DFT results

Task: estimate the HSEsol+SOC result for orthorhombic Pt3Cd (#65).
Answer: volume per atom 15.5 Å^3/atom

Task: estimate the r²SCAN result for tetragonal VMnIrGa (#119).
Answer: spectral reflectance R(λ) at 450 nm 56 %, spectral reflectance R(λ) at 550 nm 56 %, spectral reflectance R(λ) at 633 nm 52 % and spectral reflectance R(λ) at 650 nm 53 %